DFT results

Calculations on VCrN [P$\bar{3}$1m, no. 162] ((2+2) SL) with PBEsol+DMFT yield an electronic heat capacity coefficient of 10.998 mJ/(mol K²).

Calculations on C$_{20}$H$_{20}$F$_6$O$_4$PS$_8$ [P$\bar{1}$, no. 2] with r2SCAN+rVV10 yield an E_above_hull of 220 meV per atom, a cohesive energy of 4.58 eV per atom, a N(E$_F$) of 0.06 per eV per atom, a bare electronic specific heat coefficient γ of 8.3 mJ/(mol K²) and a density of 1.89 g/cm3.

With r2SCAN meta-GGA, we obtain for Eu$_2$Ta$_2$O$_7$ [Cmcm, no. 63] an E_above_hull of 0.0 meV per atom, a cohesive energy of 6.95 eV per atom, a N(E$_F$) of 0.44 per eV per atom, a bare electronic specific heat coefficient γ of 11.4 mJ/(mol K²), a density of 8.50 g/cm3 and a formation energy E$_f$ calculated with spin–orbit coupling (SOC) of -3.302 eV per atom.

With PBEsol+DMFT, we obtain for TiTaWMo [Pm] an electronic heat capacity coefficient of 10.792 mJ/(mol K²).

With r2SCAN+U, we obtain for ZnMnAsO$_6$ [P$\bar{3}$1c, no. 163] a S$_{vib}$(50 K) of 8.1 J/(mol K), a S$_{vib}$(100 K) of 33.3 J/(mol K), a S$_{vib}$(200 K) of 95.4 J/(mol K), a S$_{vib}$(298 K) of 153.9 J/(mol K), a S$_{vib}$(600 K) of 285.3 J/(mol K) and a S$_{vib}$(1000 K) of 394.2 J/(mol K).

With r2SCAN meta-GGA, we obtain for ZrTaCN [R3m, no. 160] an E_above_hull of 84 meV per atom, a cohesive energy of 7.75 eV per atom, a N(E$_F$) of 0.29 per eV per atom, a bare electronic specific heat coefficient γ of 2.76 mJ/(mol K²), a density of 10.62 g/cm3 and a formation energy E$_f$ calculated with spin–orbit coupling (SOC) of -1.232 eV per atom.

Calculations on ordered Mg$_{0.5}$Cd$_{0.5}$O [Cm, no. 8] with r2SCAN meta-GGA yield a molar heat capacity at constant volume at 50 K of 8.2 J/(mol K), a molar heat capacity at constant volume at 100 K of 16.6 J/(mol K), a molar heat capacity at constant volume at 200 K of 31.4 J/(mol K), a molar heat capacity at constant volume at 298 K of 39.4 J/(mol K), a molar heat capacity at constant volume at 600 K of 46.8 J/(mol K) and a molar heat capacity at constant volume at 1000 K of 48.8 J/(mol K).

With r2SCAN meta-GGA, we obtain for Ag$_2$BeSnS$_4$ [I$\bar{4}$, no. 82] a S$_{vib}$(50 K) of 46.4 J/(mol K), a S$_{vib}$(100 K) of 103.2 J/(mol K), a S$_{vib}$(200 K) of 195.2 J/(mol K), a S$_{vib}$(298 K) of 261.6 J/(mol K), a S$_{vib}$(600 K) of 392.0 J/(mol K) and a S$_{vib}$(1000 K) of 492.0 J/(mol K).